Calculated properties

InGa3N4 (space group Cm) was studied in r²SCAN with spin–orbit coupling, where its thermopower of the undoped material at 900 K assuming DOS-proportional scattering equals -754 μV/K.
Within r²SCAN with spin–orbit coupling, Mg3Cu2Zn2P4 (space group P-3m1) (remark: The undoped crystal's own electrons and holes change the coefficient by 10 μV/K or more up to 10²⁰ per cm³ at 300 K, up to 10²⁰ at 600 K and up to 10²⁰ at 900 K, and the second set's often at heavier doping and lower temperature too. Those values, of which some even have their sign reversed, hang on the overlap, and on giving electrons and holes the same relaxation time. r2SCAN can close a real gap. HSE06 gives these bands a gap of 0.13 eV) is found to have a thermopower of the undoped material at room temperature assuming DOS-proportional scattering of 26 μV/K, a thermopower of the undoped material at 600 K assuming DOS-proportional scattering of 35 μV/K and a thermopower of the undoped material at 900 K assuming DOS-proportional scattering of 32 μV/K.
BaSrMgAsP (space group Cmc2_1) was studied in HSE06 with spin–orbit coupling, where its thermopower of the undoped material at 900 K assuming DOS-proportional scattering equals -726 μV/K.
Within r²SCAN with spin–orbit coupling, Ba2GaSnAs (space group P2_1/m) (remark: The undoped crystal's own electrons and holes change the coefficient by 10 μV/K or more up to 10¹⁹ per cm³ at 300 K, up to 10²⁰ at 600 K and up to 10²⁰ at 900 K, and the second set's often at heavier doping and lower temperature too. Those values hang on the gap, and on giving electrons and holes the same relaxation time. r2SCAN usually makes a gap too narrow. HSE06 gives these bands a gap of 0.22 eV) is found to have a thermopower of the undoped material at room temperature assuming DOS-proportional scattering of 123 μV/K, a thermopower of the undoped material at 600 K assuming DOS-proportional scattering of 94 μV/K and a thermopower of the undoped material at 900 K assuming DOS-proportional scattering of 76 μV/K.